Calculated properties

Y₅Co₂Au (I4/mcm) | DFT (r2SCAN) | energy above the hull (EAH): 36 meV/atom | cohesive energy: 4.47 eV/atom | density of states at the Fermi level: 0.83 per eV per atom | Sommerfeld constant without mass enhancement: 15.60 mJ/(mol K²) | mass per unit volume: 6.60 g/cm^3 | formation energy with SOC: -0.304 eV/atom
SrSn₃Sb₄ (Pnma) | r2SCAN+rVV10 | energy above the hull (EAH): 0.0 meV/atom | cohesive energy: 3.28 eV/atom | density of states at the Fermi level: 0.02 per eV per atom | Sommerfeld constant without mass enhancement: 0.40 mJ/(mol K²) | mass per unit volume: 6.02 g/cm^3 | formation energy with SOC: -0.341 eV/atom